r2SCAN run on NiPd₄In₅ (space group P4/mmm, No. 123) finished: total magnetic moment = 0.00 μB per formula unit
HSE06 run on HgMnSeTe (space group P3m1, No. 156) (remark: another spin order may be lower) finished: magnetic moment per formula unit = 5.0 μB
r2SCAN run on CaCo₂B₆ (space group Immm, No. 71) finished: magnetic moment = 0.00 μB per formula unit
r2SCAN+D3(BJ) run on VTiNbS₆ (space group Cm, No. 8) (remark: another spin order may be lower) finished: net magnetic moment = 2.03 μB per formula unit
r2SCAN run on EuCu₂Ga₃ (space group P6/mmm, No. 191) finished: net magnetic moment = 0.00 μB/formula unit
r2SCAN run on RbNaCu2Se4 (space group P4/m) finished: net moment per formula unit = 0.00 μB
OFR2 run on Cu₂SnO₄ (space group C2/m, No. 12) (remark: another spin order may be lower) finished: M_tot per f.u. = 2.00 μ_B
r2SCAN run on Cu₂NpRuO₈ (space group Cmmm, No. 65) finished: M_tot per f.u. = 0.00 μ_B